Calculated properties

Ag2GeS3 (Cmc21) | r2SCAN | electron DOS mass m_de 0.19 m0 | conduction band effective density of states N_c at 300 K 2.1e+18 cm⁻³ | E_CB2 − E_CB1 1.04 eV | effective mass (holes) 1.2 m0 | hole density-of-states effective mass 1.9 m0 | N_v at 300 K 6.5e+19 cm⁻³
monoclinic Na3Bi2SbS6 (C2/m) | r2SCAN | electron DOS mass m_de 0.46 m0 | conduction band effective density of states N_c at 300 K 7.9e+18 cm⁻³ | E_CB2 − E_CB1 0.65 eV | effective mass (holes) 1.2 m0 | hole density-of-states effective mass 2.0 m0 | N_v at 300 K 6.8e+19 cm⁻³
orthorhombic Ca2SnS3 (calcium tin sulfide) (Immm) | r2SCAN | electron DOS mass m_de 0.92 m0 | conduction band effective density of states N_c at 300 K 2.2e+19 cm⁻³ | E_CB2 − E_CB1 0.44 eV | effective mass (holes) 0.34 m0 | hole density-of-states effective mass 1.4 m0 | N_v at 300 K 4e+19 cm⁻³
triclinic TlMo(AsO4)2 (P-1) | r2SCAN+U | electron DOS mass m_de 2.3 m0 | conduction band effective density of states N_c at 300 K 8.6e+19 cm⁻³ | gap to the next-higher conduction band in the same spin channel 0.51 eV | energy offset to the CBM of the other spin channel 0.55 eV | effective mass (holes) 4.6 m0 | hole density-of-states effective mass 6.5 m0
RbVBrCl4 (C2/m) | r2SCAN+U+rVV10 | electron DOS mass m_de 11 m0 | conduction band effective density of states N_c at 300 K 8.9e+20 cm⁻³ | gap to the next-higher conduction band in the same spin channel 0.01 eV | energy offset to the CBM of the other spin channel 0.77 eV | effective mass (holes) 14 m0 | hole density-of-states effective mass 7.7 m0
monoclinic Na3PmTb2Se6 (sodium promethium terbium selenide) (C2/m) | r2SCAN+rVV10 | electron DOS mass m_de 1.3 m0 | conduction band effective density of states N_c at 300 K 3.6e+19 cm⁻³ | E_CB2 − E_CB1 0.42 eV | effective mass (holes) 0.87 m0 | hole density-of-states effective mass 1.6 m0 | N_v at 300 K 5.2e+19 cm⁻³
monoclinic Fe2PuCl8 (iron plutonium chloride) (C2/m) | r2SCAN+U+rVV10 | electron DOS mass m_de 9.4 m0 | conduction band effective density of states N_c at 300 K 7.2e+20 cm⁻³ | gap to the next-higher conduction band in the same spin channel 0.22 eV | effective mass (holes) 19 m0 | hole density-of-states effective mass 12 m0 | N_v at 300 K 1.1e+21 cm⁻³
orthorhombic Cs5NbS4F2 (Amm2) | r2SCAN+rVV10 | electron DOS mass m_de 4.0 m0 | conduction band effective density of states N_c at 300 K 2e+20 cm⁻³ | E_CB2 − E_CB1 0.00 eV | effective mass (holes) 44 m0 | hole density-of-states effective mass 22 m0 | N_v at 300 K 2.6e+21 cm⁻³
KCu2TaSe4 (Ama2) | r2SCAN+rVV10 | electron DOS mass m_de 2.9 m0 | conduction band effective density of states N_c at 300 K 1.3e+20 cm⁻³ | E_CB2 − E_CB1 0.00 eV | effective mass (holes) 1.2 m0 | hole density-of-states effective mass 1.9 m0 | N_v at 300 K 6.7e+19 cm⁻³
tetragonal Ba2Sr2Bi2O (barium strontium bismuth oxide) (I4/mmm) | r2SCAN+rVV10 | electron DOS mass m_de 0.26 m0 | conduction band effective density of states N_c at 300 K 3.4e+18 cm⁻³ | E_CB2 − E_CB1 0.96 eV | effective mass (holes) 0.28 m0 | hole density-of-states effective mass 0.86 m0 | N_v at 300 K 2e+19 cm⁻³
KHfON (Pca21) | r2SCAN | electron DOS mass m_de 0.90 m0 | conduction band effective density of states N_c at 300 K 2.1e+19 cm⁻³ | E_CB2 − E_CB1 0.00 eV | effective mass (holes) 4.0 m0 | hole density-of-states effective mass 5.4 m0 | N_v at 300 K 3.2e+20 cm⁻³
hexagonal Ba2Mn2Bi2O (barium manganese bismuth oxide) (P63/mmc) | r2SCAN+rVV10 | electron DOS mass m_de 0.97 m0 | conduction band effective density of states N_c at 300 K 2.4e+19 cm⁻³ | gap to the next-higher conduction band in the same spin channel 0.00 eV | effective mass (holes) 0.68 m0 | hole density-of-states effective mass 1.4 m0 | N_v at 300 K 4e+19 cm⁻³